With r2SCAN+U, we obtain for ScMoO4 [Pbcn] an average Bader volume of Sc of 8.5 Å^3, an average Bader volume of Mo of 9.4 Å^3 and an average Bader volume of O of 12.8 Å^3.

Calculations on ScPSe4 [C2/m] with r2SCAN+rVV10 yield a G-modulus of 12.2 GPa, a Young modulus of 31.4 GPa, a Poisson coefficient of 0.28, a density ρ of 4.20 g/cm3, a bulk modulus of 21.0 GPa and a universal anisotropy of 4.4.

Calculations on Tl2Pb2Se3 [C2/m] with r2SCAN+rVV10 yield a theoretical VBM–CBM gap of 0.5 eV.

Calculations on ordered SrNi2Ge0.5Si0.5 [P-3m1] with r2SCAN yield a worst-axis ρ0λ of 105 ×10⁻¹⁶ Ω m².

With r2SCAN+U+rVV10, we obtain for Rb2MnBr4 [P2_1/m] a nearest-neighbour Mn–Br distance of 2.48 angstrom and a nearest-neighbour Rb–Br distance of 3.39 angstrom.

Calculations on MgTi2In2 [P4/mbm] with r2SCAN yield a density of states at the Fermi level of 0.57 per eV per atom.

Calculations on La5Zn3 [I4/mcm] with r2SCAN yield a shortest La–La bond length of 2.95 angstrom, a shortest Zn–Zn bond length of 2.95 angstrom and a nearest-neighbour La–Zn distance of 3.19 angstrom.

With HSE06, we obtain for Ba6Re2N6O [R-3] (-0.8% biaxial strain in the (0001) plane) a theoretical VBM–CBM gap of 0.0 eV.

With r2SCAN, we obtain for Ba2MgAu4Sn3 [P-4m2] an optical dielectric constant (real part, 633 nm) of -0.28 and an imaginary relative permittivity (2nk) at 633 nm of 20.

With PBEsol, we obtain for La6BiPSe4 [C2/m] a B0 of 71 GPa.

With r2SCAN, we obtain for Rh3Si2 [P-3m1] a CIELAB lightness of 76, a redness (a*) of 1, a CIELAB b* of 5 and a chroma (C*ab) of 5.

Calculations on Nb4Ir5Zn [P4/mmm] with r2SCAN yield a Nb 4d electron count per atom (filled states) of 4.1, a band center ε_4d − EF of occupied Nb states of -2.79 eV, an Ir 5d electron count per atom (filled states) of 8.0, a band center ε_5d − EF of occupied Ir states of -3.11 eV, a Zn 3d electron count per atom (filled states) of 10 and a band center ε_3d − EF of occupied Zn states of -7.11 eV.

With r2SCAN, we obtain for Cr3Si-type Mo3Al (at 300 K) a cubic-to-harmonic force ratio in percent at classical thermal displacements of 9, a Γ_4ph as a percentage of Γ_total for heat-carrying phonons of 1 and a coherences' conductivity κC as a percentage of total lattice thermal conductivity of 1.

With r2SCAN, we obtain for Cu3TiTe2Se2 [Cmm2] a stiffness coefficient c11 of 63.1 GPa, a stiffness coefficient c12 of 26.2 GPa, a stiffness coefficient c13 of 17.1 GPa, a stiffness coefficient c22 of 37.9 GPa, a stiffness coefficient c23 of 20.7 GPa and a stiffness coefficient c33 of 60.8 GPa.

Calculations on a substitutional Sn impurity at the C site in beta-SiC with r2SCAN with HSE06 band edges yield a ZPL (h⁺ capture at q = 0) of 1.12 eV, an E_rel (h⁺ capture at q = 0) of 0.31 eV, a mean energy of the phonons coupled to hole capture by a centre of charge 0 of 79 meV, a lower limit on the Huang–Rhys factor for hole capture by a center of charge 0 of 4.0, a classical nonradiative hole-trapping barrier (defect charge 0 before capture) of 0.52 eV and an emission peak energy for radiative hole capture in charge state 0 of 0.81 eV.

Calculations on Hf3Mn2Ag [P4/mmm] with OFR2 yield a formation energy per atom of -0.2 eV per atom.